{"formula": "LaAuSn", "sg": "F-43m", "xc": "r2SCAN", "remark": "without LO-TO splitting", "highest phonon wavenumber at q = 0 (without LO–TO splitting) [cm⁻¹]": 136}
{"formula": "WAlO4", "sg": "Cmmm", "case": "-1% biaxial strain in the (001) plane", "xc": "HSE06", "remark": "without LO-TO splitting", "highest phonon wavenumber at q = 0 (without LO–TO splitting) [cm⁻¹]": 927}
{"formula": "W2Co", "sg": "Cmmm", "xc": "r2SCAN", "remark": "without LO-TO splitting", "highest phonon wavenumber at q = 0 (without LO–TO splitting) [cm⁻¹]": 240}
{"formula": "Hg2BeSTe2", "sg": "I-4m2", "xc": "optPBE-vdW", "remark": "without LO-TO splitting", "highest phonon wavenumber at q = 0 (without LO–TO splitting) [cm⁻¹]": 423}
{"formula": "IrN2", "sg": "P21/c", "case": "+2.4% uniaxial strain along [010], other dimensions held", "xc": "PBEsol", "remark": "without LO-TO splitting", "highest phonon wavenumber at q = 0 (without LO–TO splitting) [cm⁻¹]": 862}
{"formula": "BaSrNb2O6", "sg": "Fm-3m", "case": "at 2.5 GPa", "xc": "HSE06", "remark": "without LO-TO splitting", "highest phonon wavenumber at q = 0 (without LO–TO splitting) [cm⁻¹]": 745}
{"formula": "CsCl-type FeRh", "xc": "r2SCAN", "remark": "without LO-TO splitting", "highest phonon wavenumber at q = 0 (without LO–TO splitting) [cm⁻¹]": 208}
{"formula": "Na2Tl2B10O17", "sg": "C2/c", "xc": "r2SCAN", "remark": "without LO-TO splitting", "highest phonon wavenumber at q = 0 (without LO–TO splitting) [cm⁻¹]": 1490}
{"formula": "CaYAgTe2Se", "sg": "Cmcm", "xc": "r²SCAN+rVV10", "remark": "without LO-TO splitting", "highest phonon wavenumber at q = 0 (without LO–TO splitting) [cm⁻¹]": 183}
{"formula": "Ca2Cu3O5", "sg": "Cmmm", "xc": "r2SCAN", "remark": "without LO-TO splitting", "highest phonon wavenumber at q = 0 (without LO–TO splitting) [cm⁻¹]": 625}
{"formula": "β-brass (CuZn)", "sg": "Pm-3m", "xc": "r2SCAN", "remark": "without LO-TO splitting", "highest phonon wavenumber at q = 0 (without LO–TO splitting) [cm⁻¹]": 208}
{"formula": "Co2PtTe6", "sg": "P-31m", "xc": "PBEsol", "remark": "without LO-TO splitting", "highest phonon wavenumber at q = 0 (without LO–TO splitting) [cm⁻¹]": 244}
{"formula": "MnAlNbO5", "sg": "P-1", "xc": "r²SCAN+U", "remark": "without LO-TO splitting", "highest phonon wavenumber at q = 0 (without LO–TO splitting) [cm⁻¹]": 929}
{"formula": "GeSnS2", "sg": "Amm2", "xc": "rVV10", "remark": "without LO-TO splitting", "highest phonon wavenumber at q = 0 (without LO–TO splitting) [cm⁻¹]": 278}
{"formula": "Li2HgSiSe2Te2", "sg": "Fmm2", "xc": "HSE06", "remark": "without LO-TO splitting", "highest phonon wavenumber at q = 0 (without LO–TO splitting) [cm⁻¹]": 413}
{"formula": "Mg5Rh6Sn", "sg": "Cmmm", "xc": "MACE-MPA-0 (machine-learned potential)", "remark": "without LO-TO splitting", "highest phonon wavenumber at q = 0 (without LO–TO splitting) [cm⁻¹]": 283}